{"compound": "IrRhY2", "space_group": "#123", "method": "DFT-r2SCAN", "nearest neighbours (Y–Ir) [Å]": 2.95, "nearest neighbours (Y–Rh) [Å]": 2.96}